| Crystal | Symmetry | Case | Method | Remark | Result | lab value |
|---|---|---|---|---|---|---|
| ZrTiVMn3 | P63mc | double counting: fixed, bands: pbesol, kelvin: 600 | PBEsol+DMFT at 600 K with a fixed double counting | - | magnetic ions' share of the states at the poorer edge of the gap by DMFT, taken as 0 if there is no gap or a wide band sets it 0.00 %; electronic heat capacity coefficient by DMFT 39.0 mJ/(mol K²) | - |
| N6 Sr1 | Fddd | - | DFT-r2SCAN | - | isochoric heat capacity (50 K) 29.4 J/(mol K); isochoric heat capacity (100 K) 69.3 J/(mol K); isochoric heat capacity (200 K) 102.2 J/(mol K); isochoric heat capacity (298 K) 118.3 J/(mol K); isochoric heat capacity (600 K) 143.5 J/(mol K); isochoric heat capacity (1000 K) 158.2 J/(mol K) | - |
| Al2 Co1 Fe1 | P4/mmm | - | PBEsol+DMFT | - | electronic heat capacity coefficient γ 16.888 mJ/(mol K²) | - |
| UFe4Al8 | I4/mmm | - | DFT-r2SCAN | - | volume at 300 K 14.89 Å³/atom; density at 300 K 5.81 g/cm³; static bulk modulus 117 GPa; bulk modulus at 0 K 114 GPa; bulk modulus at 300 K 111 GPa; heat capacity at constant pressure at 300 K 298 J/(mol K) | density = 5.85 g/cm³ (ThMn12 type) |
| ZnNi3S4 | P-43m | - | PBEsol+DMFT | - | electronic heat capacity coefficient γ 21.920 mJ/(mol K²) | - |
| As3 Cd4 Cs1 | P4/mmm | - | DFT-PBEsol | - | lowest optical phonon at the zone centre (negative if imaginary) 23.21 cm⁻¹; mean linear thermal expansion coefficient at 300 K 23.48 10⁻⁶/K; mean Grüneisen parameter at 300 K 1.360; heat capacity at constant pressure at 300 K 200.40 J/(mol K); entropy at 298.15 K 376.56 J/(mol K) | - |
| La2 Rh4 Sb3 Zn1 | P-4m2 | - | DFT-r2SCAN | - | energy above hull 0.0 meV/atom; cohesive energy 4.78 eV/atom; states at Fermi level 0.50 per eV per atom; unenhanced Sommerfeld coefficient 11.8 mJ/(mol K²); density 8.88 g/cm³; formation energy with spin-orbit coupling -0.906 eV/atom | - |
| C1 Pt2 Ta4 | Fd-3m | - | DFT-r2SCAN | - | energy above hull 30 meV/atom; cohesive energy 7.92 eV/atom; states at Fermi level 0.65 per eV per atom; unenhanced Sommerfeld coefficient 10.71 mJ/(mol K²); density 17.29 g/cm³; formation energy with spin-orbit coupling -0.671 eV/atom | - |
| melt-quenched amorphous W0.74N0.21Al0.05 | - | - | DFT-r2SCAN | a learned potential made the glass | states at Fermi level 0.50 per eV per atom; bare Sommerfeld coefficient 1.4 ×10⁻⁴ k_B/K per atom | - |
| Co6 Ga5 | C2/m | - | DFT-r2SCAN | - | energy above hull 47 meV/atom; cohesive energy 3.99 eV/atom; states at Fermi level 0.31 per eV per atom; unenhanced Sommerfeld coefficient 8.0 mJ/(mol K²); density 8.47 g/cm³ | - |
| Mo1 Nb3 W1 | C2/m | - | DFT-r2SCAN | - | energy above hull 20 meV/atom; cohesive energy 6.64 eV/atom; states at Fermi level 0.73 per eV per atom; unenhanced Sommerfeld coefficient 8.55 mJ/(mol K²); density 10.92 g/cm³; formation energy with spin-orbit coupling -0.058 eV/atom | - |
| As1 Rh1 V1 | - | slab model of the (100) surface, ≈12-Å-thick layer | PBEsol+DMFT | - | electronic heat capacity coefficient γ 9.231 mJ/(mol K²) | - |
| amorphous Al80Mg14Zr6 oxide | - | - | r2SCAN+rVV10 | a learned potential made the glass | vibrational entropy at 300 K 1.66 k_B per atom; zero-point energy 87.7 meV/atom | - |
| Pt1 Ru3 Y2 | R-3m | - | PBEsol+DMFT | - | electronic heat capacity coefficient γ 10.416 mJ/(mol K²) | - |
| Fe1 Ga1 Rh1 Zr1 | F-43m | - | PBEsol+DMFT | - | electronic heat capacity coefficient γ 1.576 mJ/(mol K²) | - |
| C1 N3 Ti4 | Pm-3m | element: Ti | r2SCAN, harmonic | - | ratio of the lowest phonon gap's upper edge to its lower (1 if there is no gap) by r2SCAN 1.31; zero-point energy by r2SCAN 76.1 meV per atom; vibrational entropy at 298 K by r2SCAN 114.4 J/(mol K); mean frequency of Ti's vibrations by r2SCAN 268 cm⁻¹; mean force constant of Ti by r2SCAN 219 N/m; root-mean-square displacement of Ti along one axis at 0 K by r2SCAN 0.038 Å | - |